LaRh₂Zn₃ (space group P6/mmm, no. 191) by HSEsol => theoretical electronic band gap 0.00 eV